DFT results

| Compound | Space group | System | Method | Remark | Result |
|---|---|---|---|---|---|
| monoclinic MgZn2Se3 | Cc, no. 9 | Se_i | r²SCAN with HSE06 band edges | further charges may be stable | zero-phonon line for electron capture in charge state +1 2.42 eV; reorganization energy for electron capture by the q = +1 defect 0.29 eV; ⟨ħω⟩ (e⁻ capture, initial q = +1) 28 meV; Huang–Rhys factor S (lower bound, electron capture, q = +1) 10.5; classical nonradiative multiphonon (NMP) barrier for electron capture in charge state +1 3.88 eV; peak photon energy emitted if electron capture by the +1 charge state is radiative 2.12 eV |
| orthorhombic CH10AlFN2O6P2 | Cmcm, no. 63 | V_F | r²SCAN+rVV10 with HSE06 band edges | further charges may be stable | ZPL for capture of a valence-band hole (initial charge state 0) 5.33 eV; d_FC (hole capture, initial charge state 0) 1.88 eV; ⟨ħω⟩ (h⁺ capture, initial q = 0) 74 meV; lower-bound estimate of the Huang–Rhys parameter S for hole trapping in charge state 0 25.5; classical activation barrier to radiationless hole capture at a centre of charge 0 1.58 eV; PL band maximum ħω_max for radiative capture of a VBM hole in charge state 0 3.44 eV |
| tetragonal MgGa2SiAs4 | I-42m, no. 121 | vanadium at the Mg position | r²SCAN with HSE06 band edges | further charges may be stable | ZPL for capture of a valence-band hole (initial charge state 0) 0.88 eV; d_FC (hole capture, initial charge state 0) 0.21 eV; ⟨ħω⟩ (h⁺ capture, initial q = 0) 22 meV; lower-bound estimate of the Huang–Rhys parameter S for hole trapping in charge state 0 9.5; classical activation barrier to radiationless hole capture at a centre of charge 0 0.54 eV; PL band maximum ħω_max for radiative capture of a VBM hole in charge state 0 0.67 eV |
| antifluorite lithium oxide | - | V_Li | r²SCAN with HSE06 band edges | further charges may be stable | zero-phonon line for electron capture in charge state 0 5.05 eV; reorganization energy for electron capture by the q = 0 defect 1.17 eV; ⟨ħω⟩ (e⁻ capture, initial q = 0) 75 meV; classical nonradiative multiphonon (NMP) barrier for electron capture in charge state 0 3.21 eV; peak photon energy emitted if electron capture by the 0 charge state is radiative 3.88 eV |
| monoclinic Lu2Ti4O11 | C2/c, no. 15 | Lu_Ti, 8f (0.03, 0.48, 0.4) | r²SCAN with HSE06 band edges | further charges may be stable | zero-phonon line for electron capture in charge state 0 3.83 eV; reorganization energy for electron capture by the q = 0 defect 1.23 eV; ⟨ħω⟩ (e⁻ capture, initial q = 0) 56 meV; Huang–Rhys factor S (lower bound, electron capture, q = 0) 21.8; classical nonradiative multiphonon (NMP) barrier for electron capture in charge state 0 1.38 eV; peak photon energy emitted if electron capture by the 0 charge state is radiative 2.60 eV |
| monoclinic InTa(PO4)2(SO4) | Cc, no. 9 | Sn_In | r²SCAN with HSE06 band edges | - | ZPL for capture of a valence-band hole (initial charge state 0) 3.59 eV; d_FC (hole capture, initial charge state 0) 1.06 eV; ⟨ħω⟩ (h⁺ capture, initial q = 0) 111 meV; lower-bound estimate of the Huang–Rhys parameter S for hole trapping in charge state 0 9.6; classical activation barrier to radiationless hole capture at a centre of charge 0 1.50 eV; PL band maximum ħω_max for radiative capture of a VBM hole in charge state 0 2.52 eV |
| BaV2O6 | C222 | O vacancy, site 8l at 0.17 0.0 0.7 | r²SCAN with HSE06 band edges | further charges may be stable | ZPL for capture of a valence-band hole (initial charge state +1) 2.93 eV; d_FC (hole capture, initial charge state +1) 0.99 eV; ⟨ħω⟩ (h⁺ capture, initial q = +1) 92 meV; lower-bound estimate of the Huang–Rhys parameter S for hole trapping in charge state +1 10.8; classical activation barrier to radiationless hole capture at a centre of charge +1 0.95 eV; PL band maximum ħω_max for radiative capture of a VBM hole in charge state +1 1.94 eV |
| triclinic Rb4Th2(P2Se6)3 | P-1, no. 2 | N_Se, Wyck. 2i, x/a = 0.11, y/b = 0.27, z/c = 0.83 | r²SCAN+rVV10 with HSE06 band edges | - | zero-phonon line for electron capture in charge state 0 1.66 eV; reorganization energy for electron capture by the q = 0 defect 0.59 eV; ⟨ħω⟩ (e⁻ capture, initial q = 0) 26 meV; classical nonradiative multiphonon (NMP) barrier for electron capture in charge state 0 0.48 eV; peak photon energy emitted if electron capture by the 0 charge state is radiative 1.07 eV; emission bandwidth at 300 K for electron capture by a center of charge 0 0.43 eV |
| K-phase YSiO2N | C2/c | Mg on Y's site, site 4e at 0 0.01 0.25 | r²SCAN with HSE06 band edges | further charges may be stable; By its imaginary polar vibration the perfect crystal would distort at 0 K, and these numbers are for the undistorted form | zero-phonon line for electron capture in charge state 0 4.24 eV; reorganization energy for electron capture by the q = 0 defect 1.48 eV; ⟨ħω⟩ (e⁻ capture, initial q = 0) 72 meV; classical nonradiative multiphonon (NMP) barrier for electron capture in charge state 0 1.30 eV; peak photon energy emitted if electron capture by the 0 charge state is radiative 2.77 eV; emission bandwidth at 300 K for electron capture by a center of charge 0 0.82 eV |
| Ba6Te3SeS2 | C2/m | Te vacancy, site 2a at 0 0 0 | r²SCAN+rVV10 with HSE06 band edges | further charges may be stable | ZPL for capture of a valence-band hole (initial charge state +1) 1.35 eV; d_FC (hole capture, initial charge state +1) 0.59 eV; ⟨ħω⟩ (h⁺ capture, initial q = +1) 14 meV; lower-bound estimate of the Huang–Rhys parameter S for hole trapping in charge state +1 42.6; classical activation barrier to radiationless hole capture at a centre of charge +1 0.25 eV; PL band maximum ħω_max for radiative capture of a VBM hole in charge state +1 0.76 eV |
| orthorhombic BaAl4S7 | Pmn21, no. 31 | Al_i | r²SCAN with HSE06 band edges | further charges may be stable | ZPL for capture of a valence-band hole (initial charge state +1) 2.19 eV; d_FC (hole capture, initial charge state +1) 0.67 eV; ⟨ħω⟩ (h⁺ capture, initial q = +1) 42 meV; lower-bound estimate of the Huang–Rhys parameter S for hole trapping in charge state +1 15.8; classical activation barrier to radiationless hole capture at a centre of charge +1 0.87 eV; PL band maximum ħω_max for radiative capture of a VBM hole in charge state +1 1.52 eV |
| monoclinic Ba2WO3F4 | Cc, no. 9 | O_i | r²SCAN with HSE06 band edges | - | zero-phonon line for electron capture in charge state +1 3.75 eV; reorganization energy for electron capture by the q = +1 defect 1.62 eV; ⟨ħω⟩ (e⁻ capture, initial q = +1) 76 meV; Huang–Rhys factor S (lower bound, electron capture, q = +1) 21.3; classical nonradiative multiphonon (NMP) barrier for electron capture in charge state +1 0.70 eV; peak photon energy emitted if electron capture by the +1 charge state is radiative 2.13 eV |
| orthorhombic HgBeSe2 | Pna21, no. 33 | V_Be | r²SCAN with HSE06 band edges | - | zero-phonon line for electron capture in charge state -1 1.14 eV; reorganization energy for electron capture by the q = -1 defect 0.47 eV; ⟨ħω⟩ (e⁻ capture, initial q = -1) 29 meV; Huang–Rhys factor S (lower bound, electron capture, q = -1) 16.3; classical nonradiative multiphonon (NMP) barrier for electron capture in charge state -1 0.25 eV; peak photon energy emitted if electron capture by the -1 charge state is radiative 0.68 eV |
| Be2TeSe | I-42d | Be vacancy | r²SCAN with HSE06 band edges | further charges may be stable | zero-phonon line for electron capture in charge state -1 1.52 eV; reorganization energy for electron capture by the q = -1 defect 0.21 eV; ⟨ħω⟩ (e⁻ capture, initial q = -1) 48 meV; Huang–Rhys factor S (lower bound, electron capture, q = -1) 4.4; classical nonradiative multiphonon (NMP) barrier for electron capture in charge state -1 1.98 eV; peak photon energy emitted if electron capture by the -1 charge state is radiative 1.30 eV |
| orthorhombic aluminum tetraoxycarbide | Cmc21, no. 36 | O_C | r²SCAN with HSE06 band edges | - | ZPL for capture of a valence-band hole (initial charge state +1) 2.99 eV; d_FC (hole capture, initial charge state +1) 1.73 eV; ⟨ħω⟩ (h⁺ capture, initial q = +1) 67 meV; lower-bound estimate of the Huang–Rhys parameter S for hole trapping in charge state +1 26.1; classical activation barrier to radiationless hole capture at a centre of charge +1 0.23 eV; PL band maximum ħω_max for radiative capture of a VBM hole in charge state +1 1.26 eV |
| monoclinic BaIn2O4 | P21/c, no. 14 | O_i | r²SCAN with HSE06 band edges | further charges may be stable | ZPL for capture of a valence-band hole (initial charge state -2) 1.73 eV; d_FC (hole capture, initial charge state -2) 0.94 eV; ⟨ħω⟩ (h⁺ capture, initial q = -2) 24 meV; lower-bound estimate of the Huang–Rhys parameter S for hole trapping in charge state -2 39.9; classical activation barrier to radiationless hole capture at a centre of charge -2 0.16 eV; PL band maximum ħω_max for radiative capture of a VBM hole in charge state -2 0.78 eV |
| NbS4 | C2/c | P on S's site, site 8f at 0.25 0.44 0.56 | r²SCAN+rVV10 with HSE06 band edges | - | zero-phonon line for electron capture in charge state 0 0.93 eV; reorganization energy for electron capture by the q = 0 defect 0.16 eV; ⟨ħω⟩ (e⁻ capture, initial q = 0) 25 meV; Huang–Rhys factor S (lower bound, electron capture, q = 0) 6.2; classical nonradiative multiphonon (NMP) barrier for electron capture in charge state 0 0.96 eV; peak photon energy emitted if electron capture by the 0 charge state is radiative 0.77 eV |
| luzonite-type InGa3P4 | P-43m, no. 215 | P_In | r²SCAN with HSE06 band edges | - | ZPL for capture of a valence-band hole (initial charge state +1) 1.13 eV; d_FC (hole capture, initial charge state +1) 0.26 eV; ⟨ħω⟩ (h⁺ capture, initial q = +1) 34 meV; lower-bound estimate of the Huang–Rhys parameter S for hole trapping in charge state +1 7.7; classical activation barrier to radiationless hole capture at a centre of charge +1 0.73 eV; PL band maximum ħω_max for radiative capture of a VBM hole in charge state +1 0.87 eV |
| cerussite (lead carbonate) | - | Pb_i | r²SCAN with HSE06 band edges | further charges may be stable | ZPL for capture of a valence-band hole (initial charge state 0) 3.06 eV; d_FC (hole capture, initial charge state 0) 0.79 eV; ⟨ħω⟩ (h⁺ capture, initial q = 0) 47 meV; lower-bound estimate of the Huang–Rhys parameter S for hole trapping in charge state 0 16.7; PL band maximum ħω_max for radiative capture of a VBM hole in charge state 0 2.27 eV |
| tungstenite (tungsten disulfide) | P63/mmc, no. 194 | Zn_i | HSE06 hybrid DFT | further charges may be stable | ZPL for capture of a valence-band hole (initial charge state 0) 0.97 eV; d_FC (hole capture, initial charge state 0) 0.02 eV; PL band maximum ħω_max for radiative capture of a VBM hole in charge state 0 0.95 eV; emission FWHM at 300 K for hole capture in charge state 0 0.08 eV |
| PbZrO3 | Pbam | Bi on Pb's site, site 4h at 0.19 0.12 0.5 | r²SCAN with HSE06 band edges | - | ZPL for capture of a valence-band hole (initial charge state -3) 3.22 eV; d_FC (hole capture, initial charge state -3) 0.79 eV; ⟨ħω⟩ (h⁺ capture, initial q = -3) 45 meV; lower-bound estimate of the Huang–Rhys parameter S for hole trapping in charge state -3 17.6; classical activation barrier to radiationless hole capture at a centre of charge -3 1.86 eV; PL band maximum ħω_max for radiative capture of a VBM hole in charge state -3 2.42 eV |
| Zn3BeSe4 | P-43m | Be vacancy | r²SCAN with HSE06 band edges | - | zero-phonon line for electron capture in charge state -1 1.96 eV; reorganization energy for electron capture by the q = -1 defect 0.41 eV; ⟨ħω⟩ (e⁻ capture, initial q = -1) 22 meV; Huang–Rhys factor S (lower bound, electron capture, q = -1) 18.9; classical nonradiative multiphonon (NMP) barrier for electron capture in charge state -1 1.46 eV; peak photon energy emitted if electron capture by the -1 charge state is radiative 1.55 eV |
| monoclinic Zn2Si2AsP3 | C2, no. 5 | Nb_Si | r²SCAN with HSE06 band edges | - | zero-phonon line for electron capture in charge state +1 1.21 eV; reorganization energy for electron capture by the q = +1 defect 0.08 eV; peak photon energy emitted if electron capture by the +1 charge state is radiative 1.13 eV; emission bandwidth at 300 K for electron capture by a center of charge +1 0.16 eV |
| KInBr3 | P-3 | Se on Br's site, site 6g at 0.09 0.39 0.12 | r²SCAN+rVV10 with HSE06 band edges | - | zero-phonon line for electron capture in charge state 0 1.52 eV; reorganization energy for electron capture by the q = 0 defect 0.71 eV; ⟨ħω⟩ (e⁻ capture, initial q = 0) 15 meV; Huang–Rhys factor S (lower bound, electron capture, q = 0) 46.1; classical nonradiative multiphonon (NMP) barrier for electron capture in charge state 0 0.23 eV; peak photon energy emitted if electron capture by the 0 charge state is radiative 0.81 eV |
| Ca2LaNbO6 | R3 | La on Ca's site, site 3a at 0 0 0 | r²SCAN with HSE06 band edges | further charges may be stable | ZPL for capture of a valence-band hole (initial charge state 0) 4.43 eV; d_FC (hole capture, initial charge state 0) 0.75 eV; ⟨ħω⟩ (h⁺ capture, initial q = 0) 80 meV; classical activation barrier to radiationless hole capture at a centre of charge 0 4.51 eV; PL band maximum ħω_max for radiative capture of a VBM hole in charge state 0 3.68 eV; emission FWHM at 300 K for hole capture in charge state 0 0.60 eV |
| triclinic DyPSe3S | P-1, no. 2 | F_Se, Wyck. 2i, x/a = 0.07, y/b = 0.04, z/c = 0.73 | r²SCAN+rVV10 with HSE06 band edges | - | ZPL for capture of a valence-band hole (initial charge state -1) 1.18 eV |
| rhombohedral magnesium orthotellurate | R3, no. 146 | F_O, 9b site (0.05, 0.37, 0.28) | r²SCAN with HSE06 band edges | - | ZPL for capture of a valence-band hole (initial charge state 0) 3.84 eV; d_FC (hole capture, initial charge state 0) 1.57 eV; ⟨ħω⟩ (h⁺ capture, initial q = 0) 66 meV; lower-bound estimate of the Huang–Rhys parameter S for hole trapping in charge state 0 23.6; classical activation barrier to radiationless hole capture at a centre of charge 0 0.83 eV; PL band maximum ħω_max for radiative capture of a VBM hole in charge state 0 2.27 eV |
| Mg2GaPN4 | Pmn21 | N vacancy, site 4b at 0.22 0.81 0.09 | r²SCAN with HSE06 band edges | further charges may be stable | ZPL for capture of a valence-band hole (initial charge state 0) 2.33 eV; d_FC (hole capture, initial charge state 0) 0.67 eV; ⟨ħω⟩ (h⁺ capture, initial q = 0) 68 meV; lower-bound estimate of the Huang–Rhys parameter S for hole trapping in charge state 0 9.7; classical activation barrier to radiationless hole capture at a centre of charge 0 1.05 eV; PL band maximum ħω_max for radiative capture of a VBM hole in charge state 0 1.67 eV |
| orthorhombic Mg3MoN4 | Pmn21, no. 31 | Fe_Mg, 4b site (0.25, 0.33, 0.5) | r²SCAN with HSE06 band edges | - | ZPL for capture of a valence-band hole (initial charge state 0) 2.49 eV; d_FC (hole capture, initial charge state 0) 0.43 eV; ⟨ħω⟩ (h⁺ capture, initial q = 0) 81 meV; PL band maximum ħω_max for radiative capture of a VBM hole in charge state 0 2.05 eV |
| rhombohedral Y3ScO6 | R-3, no. 148 | V_O, 18f (0.03, 0.21, 0.4) | r²SCAN with HSE06 band edges | further charges may be stable | ZPL for capture of a valence-band hole (initial charge state +1) 3.14 eV; ⟨ħω⟩ (h⁺ capture, initial q = +1) 49 meV |
| Ti3GeO8 | C222 | Ti vacancy, site 4k at 0.25 0.25 0.75 | r²SCAN with HSE06 band edges | - | zero-phonon line for electron capture in charge state 0 2.06 eV; reorganization energy for electron capture by the q = 0 defect 1.45 eV; ⟨ħω⟩ (e⁻ capture, initial q = 0) 88 meV; classical nonradiative multiphonon (NMP) barrier for electron capture in charge state 0 0.06 eV |
| rock-salt potassium hydride | - | Cd_K | r²SCAN with HSE06 band edges | further charges may be stable | ZPL for capture of a valence-band hole (initial charge state -1) 2.92 eV; d_FC (hole capture, initial charge state -1) 1.52 eV; ⟨ħω⟩ (h⁺ capture, initial q = -1) 54 meV; classical activation barrier to radiationless hole capture at a centre of charge -1 0.32 eV; PL band maximum ħω_max for radiative capture of a VBM hole in charge state -1 1.39 eV; emission FWHM at 300 K for hole capture in charge state -1 0.76 eV |